First-principles data

crystal; space group; theory; remark; energy difference ΔE with respect to the I-4m2 phase [meV per atom]
FeCo2Rh; #139; RPA@PBEsol; doubtful: it includes the strain energy of another functional's geometry; -12.14